Formula & Space group & Case & Method & Result \\
\hline
Si(110)/In interface & - & - & r2SCAN & interface energy 0.60 J m⁻² \\
tetragonal AlNiSrSi2 & I-4m2 & - & r2SCAN & hyperbolic bandwidth 0.00 eV; ⟨ε_2^inter⟩ (800–2500 nm) 17 \\
SrNF & C2/m & - & r2SCAN & K_0 70 GPa \\
orthorhombic OsLuH5 & Cmcm & 189Os Mössbauer spectroscopy & r2SCAN & Os isomer shift relative to a ¹⁸⁹Ir source 0.50 mm/s \\
tetragonal In2MgSc9 & P4/mmm & - & r2SCAN & unscreened plasma frequency 2.51 eV; rms band velocity at the Fermi level 2.76 ×10⁵ m/s; figure of merit ρ_0λ 23.7 ×10⁻¹⁶ Ω m²; min. plasma freq. 2.08 eV; largest principal plasma frequency 2.70 eV; ρλ product along the best axis 20.8 ×10⁻¹⁶ Ω m² \\
Nb3Bi & Pm-3n & (110) surface, ending in half a plane of Bi over Nb & r2SCAN & shift of the outer Bi atoms toward the vacuum, relative to the slab midplane 0.07 Å \\
hexagonal Sn2Pd3Sr & P6/mmm & - & r2SCAN & Fermi-level density of states 0.49 per eV per atom \\
cubic CuLaCs2Cl6 & Fm-3m & - & r²SCAN+rVV10 & average volume per atom 29 A^3/atom \\
cubic yttrium(III) carbonate & I213 & - & GW (G0W0 from r²SCAN) & calculated smallest valence-to-conduction band separation at the same k-point 9.16 eV; QP weight at the VBM 0.80; Z factor at the conduction band edge 0.88; calculated E_g^SOC 9.07 eV; calculated minimum vertical band gap in the presence of SOC 9.16 eV \\
Rb2KUO4 & C2/m & - & r²SCAN+U & electric field gradient (EFG) V_zz at rubidium nuclei -7.28 ×10²¹ V/m²; η_Q(Rb) 0.24; abs(C_Q) for Rb 23.5 MHz; frequency of the uppermost Rb NQR line 11.9 MHz; electric field gradient (EFG) V_zz at potassium nuclei -5.30 ×10²¹ V/m²; η_Q(K) 0.48 \\
PtAu & R-3m & - & r2SCAN & reflectance at 450 nm 61 %; reflectance at 550 nm 66 %; reflectance at 633 nm 71 %; reflectance at 650 nm 72 % \\
KSnH & P21/m & - & r²SCAN+rVV10 & hull distance 0.0 meV atom⁻¹; cohesive energy of the solid 2.52 eV per atom; volumetric mass density 3.27 g/cm3; spin-orbit-corrected formation energy per atom -0.276 eV per atom \\